Ti4GaC2 [Cmcm] | r2SCAN meta-GGA | average Bader volume of Ti: 10.2 Å3 | average Bader volume of Ga: 22.5 Å3 | average Bader volume of C: 13.8 Å3
NbPd12Cu6 [R-3] | r2SCAN meta-GGA | average Bader volume of Nb: 12.2 Å3 | average Bader volume of Pd: 15.5 Å3 | average Bader volume of Cu: 11.5 Å3
AuSCl [P-1] | r2SCAN+rVV10 | average Bader volume of Au: 23.5 Å3 | average Bader volume of S: 20.3 Å3 | average Bader volume of Cl: 26.8 Å3
SrAlBi [Pnma] | r2SCAN+rVV10 | average Bader volume of Sr: 21.1 Å3 | average Bader volume of Al: 23.7 Å3 | average Bader volume of Bi: 50.4 Å3
La4RuPt2 [Pbam] | r2SCAN meta-GGA | average Bader volume of La: 24.8 Å3 | average Bader volume of Ru: 31.3 Å3 | average Bader volume of Pt: 34.8 Å3
PtAuSe4 [C2/m] | r2SCAN+rVV10 | average Bader volume of Pt: 18.0 Å3 | average Bader volume of Au: 20.0 Å3 | average Bader volume of Se: 21.4 Å3
Ba3LaAl8 [R3m] | r2SCAN meta-GGA | average Bader volume of Ba: 25.9 Å3 | average Bader volume of La: 25.0 Å3 | average Bader volume of Al: 24.2 Å3
La2Pd4AuSb3 [P-4m2] | r2SCAN meta-GGA | average Bader volume of La: 23.1 Å3 | average Bader volume of Pd: 20.6 Å3 | average Bader volume of Au: 22.7 Å3 | average Bader volume of Sb: 24.0 Å3
ZnIr2S4 [Fd-3m] | r2SCAN meta-GGA | average Bader volume of Zn: 14.8 Å3 | average Bader volume of Ir: 15.5 Å3 | average Bader volume of S: 19.8 Å3
Ca3YNi8 [R3m] | r2SCAN meta-GGA | average Bader volume of Ca: 12.4 Å3 | average Bader volume of Y: 14.8 Å3 | average Bader volume of Ni: 16.1 Å3
Sc2Ge [P4/nmm] | r2SCAN meta-GGA | average Bader volume of Sc: 14.3 Å3 | average Bader volume of Ge: 33.3 Å3
HfZr2In3 [Cmmm] | r2SCAN meta-GGA | average Bader volume of Hf: 19.0 Å3 | average Bader volume of Zr: 18.2 Å3 | average Bader volume of In: 25.0 Å3
Rb2KCeBr6 [P2_1/c] | r2SCAN+U | average Bader volume of Rb: 30.8 Å3 | average Bader volume of K: 22.0 Å3 | average Bader volume of Ce: 21.0 Å3 | average Bader volume of Br: 46.6 Å3
Zr2Te [C2/m] | r2SCAN+rVV10 | average Bader volume of Zr: 20.1 Å3 | average Bader volume of Te: 34.3 Å3
Er6Co2Ga [Immm] | r2SCAN meta-GGA | average Bader volume of Er: 21.3 Å3 | average Bader volume of Co: 23.3 Å3 | average Bader volume of Ga: 35.2 Å3
Sc2Ni6P5 [I4/mmm] | r2SCAN meta-GGA | average Bader volume of Sc: 10.5 Å3 | average Bader volume of Ni: 11.1 Å3 | average Bader volume of P: 15.3 Å3
Li2ScIO6 [R3] | r2SCAN meta-GGA | average Bader volume of Li: 3.0 Å3 | average Bader volume of Sc: 8.4 Å3 | average Bader volume of I: 8.2 Å3 | average Bader volume of O: 13.6 Å3
Hf4C2As [Cmcm] | r2SCAN meta-GGA | average Bader volume of Hf: 13.8 Å3 | average Bader volume of C: 14.7 Å3 | average Bader volume of As: 24.0 Å3
NbPd4Au2 [P1] | r2SCAN meta-GGA | average Bader volume of Nb: 12.7 Å3 | average Bader volume of Pd: 15.7 Å3 | average Bader volume of Au: 17.8 Å3
Hf4InAsN2 [P-6m2] | r2SCAN meta-GGA | average Bader volume of Hf: 13.7 Å3 | average Bader volume of In: 26.9 Å3 | average Bader volume of As: 21.6 Å3 | average Bader volume of N: 12.5 Å3
InCr5Se8 [Cm] | r2SCAN meta-GGA | average Bader volume of In: 31.0 Å3 | average Bader volume of Cr: 10.7 Å3 | average Bader volume of Se: 27.6 Å3
BiPtAlO6 [P-31c] | r2SCAN meta-GGA | average Bader volume of Bi: 13.5 Å3 | average Bader volume of Pt: 11.9 Å3 | average Bader volume of Al: 3.1 Å3 | average Bader volume of O: 11.9 Å3
CeAgTeSe [R-3m] | r2SCAN+rVV10 | average Bader volume of Ag: 23.2 Å3 | average Bader volume of Ce: 21.8 Å3 | average Bader volume of Te: 36.6 Å3 | average Bader volume of Se: 32.9 Å3
Ba2MgAl3Sn4 [P-4m2] | r2SCAN meta-GGA | average Bader volume of Ba: 28.9 Å3 | average Bader volume of Mg: 8.8 Å3 | average Bader volume of Al: 17.6 Å3 | average Bader volume of Sn: 40.0 Å3
CaAgO2 [Pmma] | r2SCAN meta-GGA | average Bader volume of Ag: 15.8 Å3 | average Bader volume of Ca: 11.4 Å3 | average Bader volume of O: 13.0 Å3
CrTiCl6 [C2/c] | r2SCAN+U+rVV10 | average Bader volume of Cr: 9.1 Å3 | average Bader volume of Ti: 9.4 Å3 | average Bader volume of Cl: 28.0 Å3
V4GaPN2 [P-6m2] | r2SCAN meta-GGA | average Bader volume of V: 9.0 Å3 | average Bader volume of Ga: 18.6 Å3 | average Bader volume of P: 16.1 Å3 | average Bader volume of N: 10.0 Å3
AgAu5In [C2/c] | r2SCAN meta-GGA | average Bader volume of Ag: 17.7 Å3 | average Bader volume of Au: 19.9 Å3 | average Bader volume of In: 17.5 Å3
Sr3Fe2GeO9 [P-3m1] | r2SCAN+U | average Bader volume of Sr: 14.9 Å3 | average Bader volume of Fe: 6.7 Å3 | average Bader volume of Ge: 5.9 Å3 | average Bader volume of O: 11.8 Å3
CaGa4 [C2/m] | r2SCAN meta-GGA | average Bader volume of Ca: 14.9 Å3 | average Bader volume of Ga: 21.1 Å3
C14H14CuN8O12 [P-1] | r2SCAN+rVV10 | average Bader volume of Cu: 9.8 Å3 | average Bader volume of C: 9.4 Å3 | average Bader volume of O: 15.2 Å3 | average Bader volume of N: 10.1 Å3 | average Bader volume of H: 3.7 Å3
KAuSe [Cmcm] | r2SCAN+rVV10 | average Bader volume of K: 21.1 Å3 | average Bader volume of Au: 31.2 Å3 | average Bader volume of Se: 33.3 Å3